PBE0 run on HfSiO4 (space group I41/amd), Al on Si's site next to P on Si's site finished: transition level above valence band (+1/0) = 0.80 eV
r²SCAN with HSE06 band edges run on CrVO4-type InPO4, Cl_O, site (0, 0.25, 0.06), multiplicity 8, Wyckoff letter f finished: transition level above valence band (+1/0) = 3.85 eV, transition level below conduction band (+1/0) = 0.61 eV
DFT-HSE06 run on scheelite-type SrZnF4, O_F finished: transition level above valence band (+2/+1) = 1.20 eV, transition level below conduction band (+2/+1) = 6.41 eV, transition level above valence band (+1/0) = 1.74 eV, transition level below conduction band (+1/0) = 5.86 eV, transition level above valence band (0/-1) = 3.64 eV, transition level below conduction band (0/-1) = 3.96 eV
r²SCAN with HSE06 band edges run on KAg5S3 (space group P-62c), Ba on K's site, site 2a at 0 0 0 finished: transition level above valence band (+1/0) = 1.18 eV, transition level below conduction band (+1/0) = 0.03 eV